First-principles data

| formula | space group | theory | result |
|---|---|---|---|
| NaLiTaNbO6 | #146 | DFT (PBEsol) | cell volume (hexagonal axes) 340.4 Å³; number of formula units Z 3 |
| BaV2F12 | #1 | r2SCAN+rVV10 | cell volume 209.9 Å³; number of formula units Z 1 |
| YZrZn2 | #38 | DFT (PBEsol) | cell volume (8 atoms) 159.8 Å³ |
| rhombohedral aluminium fluoride | - | DFT (PBE) | cell volume (hexagonal axes) 283.0 Å³; number of formula units Z 6; volume per atom 11.79 Å³ |
| AgTlTe | P-6m2 | DFT (r2SCAN) | cell volume 92.90 Å³; number of formula units Z 1 |
| NbTi2C2N | #156 | DFT (r2SCAN) | cell volume (6 atoms) 62.07 Å³ |
| AgIn2Ga | Cm | BEEF-vdW | cell volume 189.2 Å³; number of formula units Z 2 |
| Mg3TeSe2 | #63 | r2SCAN+rVV10 | cell volume 1067 Å³; number of atoms in the cell 48 |
| Al5WCo4 | #123 | DFT (PBEsol) | cell volume 120.2 Å³; number of atoms in the cell 10 |
| RbZnBr3 | #194 | PET-OMat-S (machine-learned potential) | cell volume (Z = 2) 324.5 Å³ |
| Bi2In7Se12 | R-3m | r2SCAN+rVV10 | cell volume (hexagonal axes) 1816 Å³; number of formula units Z 3; volume per atom 28.82 Å³ |
| Cs2Te2 | #65 | r2SCAN+rVV10 | cell volume (Z = 2) 353.6 Å³ |
| K2NaMgBr5 | #36 | r2SCAN+rVV10 | cell volume (36 atoms) 1068 Å³; volume per atom 29.66 Å³ |
| In2B3As2Sb3 | #44 | DFT (r2SCAN) | cell volume 440.4 Å³; number of formula units Z 2; volume per atom 22.02 Å³ |
| normal spinel Zn2SnO4 | Fd-3m | PW91 | cell volume (Z = 8) 672.4 Å³ |
| MgSm3Y2 | #123 | DFT (PBEsol) | cell volume (6 atoms) 188.2 Å³ |